Computed values

AgAuPt6 (space group P4/mmm, #123), 1 + 1 superlattice by EAM (force field) -> volume 15.3 Å³ per atom
GaNb2O8Sc (space group P-1, #2), 2 + 2 superlattice by r2SCAN -> volume 11.2 Å³ per atom